Computed values

Crystal	Symmetry	Case	Theory	Remark	Result
rubidium tetrabromoaurate	P2_1/c	barium at the rubidium position	r2SCAN+rVV10 with HSE06 band edges	further charges may be stable	unpaired-electron count n_unp at a net charge of +1 0.00; unpaired-electron count n_unp at a net charge of 0 1
Ag2HgSiTe4	I-42m	-	HSEsol	-	computed band-gap energy 0.67 eV
Ba4In2Te2Se5	P4/mbm	indium antisite on the barium site, Wyckoff site 4g, x = 0.15, y = 0.66, z = 0	HSE06	further charges may be stable	ε(+1/−1) − E_v 1.04 eV; E_c − ε(+1/−1) 1.62 eV
CoIr3	Imm2	-	r2SCAN	-	Co–Ir nearest-neighbor distance 2.64 Å; nearest-neighbour spacing d(Ir–Ir) 2.64 Å
RaInO6I	P312	-	PBEsol	-	formation energy from the elements -1.45 eV/atom
MgCr2Sb2(PO4)4	P-1	-	r2SCAN+U and HSE06	-	ε_∞ 3.00; ionic contribution to the dielectric constant 9.11; real part of the refractive index 1.73; Δn 0.098; electronic zero-frequency reflectivity R(0) 0.072; electronic contribution to the polarizability 32.6 Å³ per formula unit
amorphous ZnO-In2O3-Ga2O3 (molar ratio 78.8:18.2:3)	-	-	r2SCAN+rVV10	a learned potential made the glass	harmonic phonon specific heat at 500 K 0.501 kJ/(kg K); harmonic phonon specific heat at 600 K 0.514 kJ/(kg K)
Ca2TiSnSi2O10	P-1	-	r2SCAN	-	splitting of the top two valence bands 0.10 eV
Mn3O2F4	P42/mnm	at 300 K	r2SCAN+U	-	frequency below which phonons contribute 50% of κ_L 83 cm^-1; frequency below which phonons contribute 90% of κ_L 200 cm^-1
HoAu2In	Fm-3m	-	r2SCAN	doubtful: the cell isn't fully relaxed	total magnetic moment per atom 0.99 Bohr magnetons per atom
GeSe2	C2221	-	PBEsol	-	lowest zone-center optical phonon frequency (negative if imaginary) -37.21 cm^-1
Mg3TiNi4	P4/mmm	-	r2SCAN	metallic, and in good metals electrons carry most of the heat	B/G 2.14; P-wave velocity V_P 5.68 km s⁻¹; v_t 3.04 km s⁻¹; Debye-averaged speed of sound 3.40 km s⁻¹; Θ_D 422 K; minimal lattice thermal conductivity (k_min) 1.1 W/(m·K)